Q: What does r²SCAN give for Al3CuO6 in P-1?
A: The net magnetic moment per formula unit is 0.00 μB.

Q: What does r2SCAN+D3 give for orthoferrite ytterbium ferrite in Pnma (remark: in its own antiferromagnetic order)?
A: The total magnetic moment is 0.00 μB/formula unit.

Task: estimate the r²SCAN result for HgTl2F6 in P4/nmm.
Answer: magnetic moment 0.00 μB/formula unit

Q: What does HSE give for MoTiNa2O6 in R3?
A: The net magnetic moment per formula unit is 0.00 μB.